DFT-PBEsol predicts that rhombohedral CaUO$_4$ has a static ε$_r$ of 19.0.